Simulation summary

| Formula | Symmetry | System | Method | Calculated VBM–CBM gap [eV] |
|---|---|---|---|---|
| ZnAsS3 | C2/m, No. 12 | (001) in-plane biaxial strain of +1% | DD-r2SCANH | 2.92 |
| Ta3O8 | Pmma, No. 51 | -0.75% axial strain in the [010] direction | DFT (PBEsol) | 0.00 |
| MgGaAlSnAs4 | I-4, No. 82 | - | hybrid DFT (HSE06) | 1.58 |
| LaCu2P2 | P-3m1, No. 164 | - | hybrid DFT (HSE06) | 0.00 |